Calculated properties

compound; space group; functional; result
PtCo2Sb6; P-31m, no. 162; r²SCAN; "electric field gradient (EFG) Vzz at cobalt nuclei 1.85 ×10²¹ V/m²; EFG asymmetry parameter η at the Co site 0.00; magnitude of the Co quadrupole coupling constant 18.8 MHz; max. NQR freq. (Co) 4.03 MHz; electric field gradient (EFG) Vzz at antimony nuclei 22.8 ×10²¹ V/m²; EFG asymmetry parameter η at the Sb site 0.50"
PtPdSi; P-62m, no. 189; r²SCAN; "electric field gradient (EFG) Vzz at palladium nuclei 2.42 ×10²¹ V/m²; magnitude of the Pd quadrupole coupling constant 38.7 MHz; max. NQR freq. (Pd) 11.1 MHz"
SnZnRh; P4/nmm, no. 129; r²SCAN; "electric field gradient (EFG) Vzz at tin nuclei 0.80 ×10²¹ V/m²; EFG asymmetry parameter η at the Sn site 0.00"
RhNi3CaC; P6/mmm, no. 191; r²SCAN; "electric field gradient (EFG) Vzz at nickel nuclei 1.26 ×10²¹ V/m²; EFG asymmetry parameter η at the Ni site 0.01; magnitude of the Ni quadrupole coupling constant 4.94 MHz; max. NQR freq. (Ni) 2.47 MHz; electric field gradient (EFG) Vzz at rhodium nuclei -6.36 ×10²¹ V/m²; EFG asymmetry parameter η at the Rh site 0.00"
EuCe2Si2S8; Cc, no. 9; r²SCAN; "electric field gradient (EFG) Vzz at europium nuclei -9.75 ×10²¹ V/m²; EFG asymmetry parameter η at the Eu site 0.45; magnitude of the Eu quadrupole coupling constant 213 MHz; max. NQR freq. (Eu) 61.6 MHz"
PtRh6Ru2; C2/m, no. 12; r²SCAN; "electric field gradient (EFG) Vzz at ruthenium nuclei 0.48 ×10²¹ V/m²; EFG asymmetry parameter η at the Ru site 0.85; magnitude of the Ru quadrupole coupling constant 5.34 MHz; max. NQR freq. (Ru) 1.45 MHz"
cesium closo-dodecaborate; Fm-3, no. 202; r²SCAN; "electric field gradient (EFG) Vzz at cesium nuclei 0.00 ×10²¹ V/m²; electric field gradient (EFG) Vzz at boron nuclei -0.70 ×10²¹ V/m²; EFG asymmetry parameter η at the B site 0.04; magnitude of the B quadrupole coupling constant 0.686 MHz; max. NQR freq. (B) 0.343 MHz; electric field gradient (EFG) Vzz at hydrogen nuclei 1.97 ×10²¹ V/m²"
Sn2Zn2Sc; Cmcm, no. 63; r²SCAN; "electric field gradient (EFG) Vzz at scandium nuclei 0.08 ×10²¹ V/m²; EFG asymmetry parameter η at the Sc site 0.22; magnitude of the Sc quadrupole coupling constant 0.425 MHz; max. NQR freq. (Sc) 0.091 MHz"
Y6Ge2TeSe3; C2/m; r2SCAN+rVV10; "electric field gradient (EFG) Vzz at germanium nuclei 0.72 ×10²¹ V/m²; EFG asymmetry parameter η at the Ge site 0.66; magnitude of the Ge quadrupole coupling constant 3.39 MHz; max. NQR freq. (Ge) 0.545 MHz; electric field gradient (EFG) Vzz at tellurium nuclei 2.64 ×10²¹ V/m²; EFG asymmetry parameter η at the Te site 0.66"
Zn2AuCa8; C2/m, no. 12; r²SCAN; "electric field gradient (EFG) Vzz at zinc nuclei -2.63 ×10²¹ V/m²; EFG asymmetry parameter η at the Zn site 0.32; magnitude of the Zn quadrupole coupling constant 7.77 MHz; max. NQR freq. (Zn) 2.29 MHz"
PtOsZr2Sb2; I-42d, no. 122; r²SCAN; "electric field gradient (EFG) Vzz at zirconium nuclei 2.34 ×10²¹ V/m²; EFG asymmetry parameter η at the Zr site 0.99; magnitude of the Zr quadrupole coupling constant 9.97 MHz; max. NQR freq. (Zr) 2.64 MHz; electric field gradient (EFG) Vzz at antimony nuclei -8.08 ×10²¹ V/m²; EFG asymmetry parameter η at the Sb site 0.82"
Zr3NiBi; P21/m; r²SCAN; "electric field gradient (EFG) Vzz at nickel nuclei 8.93 ×10²¹ V/m²; EFG asymmetry parameter η at the Ni site 0.20; magnitude of the Ni quadrupole coupling constant 35.0 MHz; max. NQR freq. (Ni) 17.6 MHz; electric field gradient (EFG) Vzz at bismuth nuclei 8.57 ×10²¹ V/m²; EFG asymmetry parameter η at the Bi site 0.24"
SnBiKBr6; P42nm, no. 102; r2SCAN+rVV10; "electric field gradient (EFG) Vzz at potassium nuclei 0.079 ×10²¹ V/m²; EFG asymmetry parameter η at the K site 0.63; magnitude of the K quadrupole coupling constant 0.115 MHz; max. NQR freq. (K) 0.061 MHz; electric field gradient (EFG) Vzz at bismuth nuclei 4.77 ×10²¹ V/m²; EFG asymmetry parameter η at the Bi site 0.91"
C4H12CoN2O6S2; P21/c, no. 14; r2SCAN+rVV10; "electric field gradient (EFG) Vzz at nitrogen nuclei -6.52 ×10²¹ V/m²; EFG asymmetry parameter η at the N site 0.38; magnitude of the N quadrupole coupling constant 3.22 MHz; max. NQR freq. (N) 2.72 MHz; electric field gradient (EFG) Vzz at cobalt nuclei -13.2 ×10²¹ V/m²; EFG asymmetry parameter η at the Co site 0.92"
CuPt3Y2Si4; P-4m2, no. 115; r²SCAN; "electric field gradient (EFG) Vzz at yttrium nuclei 3.14 ×10²¹ V/m²; EFG asymmetry parameter η at the Y site 0.34; electric field gradient (EFG) Vzz at copper nuclei -0.58 ×10²¹ V/m²; EFG asymmetry parameter η at the Cu site 0.00; magnitude of the Cu quadrupole coupling constant 3.09 MHz; max. NQR freq. (Cu) 1.54 MHz"
ZnRh5Mg2P2; P4/mbm, no. 127; r²SCAN; "electric field gradient (EFG) Vzz at magnesium nuclei 0.71 ×10²¹ V/m²; EFG asymmetry parameter η at the Mg site 0.38; magnitude of the Mg quadrupole coupling constant 3.41 MHz; max. NQR freq. (Mg) 0.996 MHz; electric field gradient (EFG) Vzz at zinc nuclei 0.94 ×10²¹ V/m²; EFG asymmetry parameter η at the Zn site 0.00"